| Formula | Symmetry | Functional | Remark | Result |
|---|---|---|---|---|
| V4HfCN4 | R3m | MACE-MPA-0 (machine-learned potential) | - | cell volume V (hexagonal axes) 282.3 Å³; number of atoms in the cell 30 |
| half-Heusler SnNiTi | F-43m | PET-OMATPES (a learned potential that was trained on r2SCAN), at its own relaxed structure and not DFT's | - | cell volume V 206.0 Å³; number of formula units Z 4 |
| Al2Ni6Dy3 | Im-3m | r2SCAN | - | cell volume V (Z = 4) 693.0 Å³ |
| VTaC2 | P4/mmm | PET-OMAD-S (machine-learned potential) | - | cell volume V (Z = 1) 39.96 Å³ |
| ScInN2 | C2/m | SevenNet-l3i5 (machine-learned potential) | - | cell volume V 197.4 Å³; number of formula units Z 4 |
| ReMnRu | Amm2 | r2SCAN | - | cell volume V 165.6 Å³; number of formula units Z 4 |
| zinc-blende ZnSe | F-43m | r2SCAN+D3(BJ)-ATM | - | cell volume V 179.7 Å³; number of formula units Z 4 |
| Ba2NF | R-3m | r2SCAN+D3(BJ) | - | cell volume V (hexagonal axes, Z = 3) 271.3 Å³; volume per atom 22.61 Å³ |
| GaZnLi | P-6m2 | PBEsol | - | cell volume V 45.75 Å³; number of atoms in the cell 3 |
| MgBe2Te3 | Cc | vdW-DF3-opt2 | - | cell volume V (Z = 4) 617.8 Å³ |
| ordered In0.5Ga0.5N | P3m1 | MACE-MPA-0 (machine-learned potential) | - | cell volume V (16 atoms) 222.3 Å³ |
| HgCd3Te4 | Pm | SevenNet-l3i5 (machine-learned potential) | - | cell volume V 292.8 Å³; number of formula units Z 1 |
| YSc3 | P63/mmc | AM05 | - | cell volume V 205.0 Å³; number of formula units Z 2 |
| InNbO2 | R-3m | MACE-MPA-0 (machine-learned potential) | - | cell volume V (hexagonal axes) 174.3 Å³; number of formula units Z 3; volume per atom 14.53 Å³ |
| FeSeO4 | Pmn21 | r2SCAN | not the ground state | cell volume V (12 atoms) 143.8 Å³ |
| WNbZr | Imma | r2SCAN | - | cell volume V 231.6 Å³; number of formula units Z 4 |
| Al2YLaO6 | P4/mmm | LAK | - | cell volume V 106.2 Å³; number of atoms in the cell 10; volume per atom 10.62 Å³ |
| SnIn2Cu2Sb | P-4m2 | HSE06 | - | cell volume V (6 atoms) 132.7 Å³; volume per atom 22.12 Å³ |
| Bi2O2(TeO3) | Cmc21 | r2SCAN+rVV10 | - | cell volume V (Z = 4) 496.3 Å³ |
| Pb6ZnMgS8 | P-1 | PBEsol | - | cell volume V 375.6 Å³; number of formula units Z 1 |
| CdZnTe2 | R3m | PET-OMAD-S (machine-learned potential) | - | cell volume V (hexagonal axes, 12 atoms) 372.9 Å³ |
| Al4Cu4PSe6I | F-43m | r2SCAN+rVV10 | - | cell volume V 1393 Å³; number of atoms in the cell 64 |
| LuLaO3 | Pnma | LDA | - | cell volume V (20 atoms) 276.7 Å³ |
| Na2Mg(CO3)2 | R-3 | HSE06 | - | cell volume V (hexagonal axes, 33 atoms) 347.2 Å³ |